Computed values

barium silicofluoride(001) slab (Fm-3m), 12.8 Å thick
functional: r²SCAN
surface energy per unit area: 0.28 J/m²

Al2Ca3Sb4(100) slab (C2/c)
functional: r²SCAN
surface energy per unit area: 0.54 J/m²

CuLaTeS(011) slab (P2_1/c), outermost layer Cu, subsurface Te
functional: r²SCAN
surface energy per unit area: 0.57 J/m²

Mg2NF(10-17) slab (R-3m)
functional: r²SCAN
surface energy per unit area: 0.82 J/m²

ReAuN2(10-11) slab (P6_3/mmc)
functional: r²SCAN
surface energy per unit area: 2.20 J/m²

Cu3SiSe4(213) slab (I-42m)
functional: r²SCAN
surface energy per unit area: 0.48 J/m²

Hg2Mg(211) slab (I4/mmm)
functional: GGA-PBEsol
surface energy per unit area: 0.59 J/m²

HfTiN (Cmmm), (201) surface
functional: r²SCAN
surface energy per unit area: 2.32 J/m²

HgCdBeS3(11-20) slab (P3m1), 3.9 Å thick
functional: GGA-PBEsol
surface energy per unit area: 0.19 J/m²

Ga3Pt5(010) slab (Cmmm), outermost layer half a layer of Pt, subsurface Ga
functional: r²SCAN
surface energy per unit area: 1.37 J/m²

Al5Cu6(132) slab (Cmmm)
functional: r²SCAN
surface energy per unit area: 1.04 J/m²

CoLuC(100) slab (P2_1/c), non-spin-polarized
functional: r²SCAN
surface energy per unit area: 1.22 J/m²

ScFeGa3 (Pm-3m), (100) surface
functional: r²SCAN
surface energy per unit area: 1.45 J/m²

Au2Y(001) slab (I4/mmm), 4.5 Å thick
functional: GGA-PBEsol
surface energy per unit area: 1.29 J/m²

ScNd2Si2(210) slab (P4/mbm)
functional: r²SCAN
surface energy per unit area: 1.33 J/m²

AlB2-type TaB2 (P6/mmm), (11-20) surface, 9.3 Å film
functional: r²SCAN
surface energy per unit area: 2.29 J/m²

MnFe6 (P-6m2), (0001) surface
functional: r²SCAN
surface energy per unit area: 2.07 J/m²

Ta2N3F (P-1), (1-11) surface
functional: r²SCAN
surface energy per unit area: 1.16 J/m²

Sc4PtNi3 (R-3m), (11-20) surface, 4.5 Å film
functional: MACE-MPA-0 (machine-learned potential)
surface energy per unit area: 1.07 J/m²

Y2Cr2CSi2 (C2/m), (100) surface, 12.8 Å film
functional: optPBE-vdW
remark: doubtful: it includes the strain energy of another functional's geometry
surface energy per unit area: 2.44 J/m²

Ba2LaAs2Cl (P-3m1), (0001) surface
functional: GGA-PBEsol
remark: may be polar
surface energy per unit area: 0.54 J/m²

CsCl-type BeTi(111) slab
functional: r²SCAN
surface energy per unit area: 2.74 J/m²

Mo2FeS4(10-1) slab (C2/c), outermost layer 2 S, subsurface S
functional: r²SCAN
surface energy per unit area: 0.50 J/m²

Fe2Al (I4/mmm), (110) surface, 10.1 Å film
functional: GGA-PBEsol
surface energy per unit area: 2.21 J/m²